## Cu1 F4 Ni1 in No. 14
r2SCAN+U results
formation energy per atom: -2.1 eV/atom

## CaAuGa3 in I4mm
r2SCAN results
formation energy per atom: -0.6 eV/atom

## Ba1 Fe4 O7 Tm1 in No. 4
r2SCAN+U results
formation energy per atom: -2.3 eV/atom

## MnFe3 in Pmma
HSE06 results
remark: doubtful: it includes the strain energy of another functional's geometry
formation energy per atom: 0.4 eV/atom